crystal; symmetry; theory; μ_0M_s [T]
Fr2ThF7; C2/c; DFT (r2SCAN); 0.058